Calculated properties

| compound | space group | method | result |
|---|---|---|---|
| LiAu2Br5 | #1 | r2SCAN+rVV10 shifted to the HSE06 gap | zero-frequency electronic refractive index 2.80; high-frequency dielectric constant ε∞ 7.83; birefringence in the long-wavelength limit 1.660; birefringence value (Δn) at λ = 589 nm 1.537; absorption threshold for vertical transitions at α = 1 μm⁻¹ 1.23 eV |
| Y4ZrAl5 | #123 | DFT (r2SCAN) | net spin moment 0.07 μB/atom |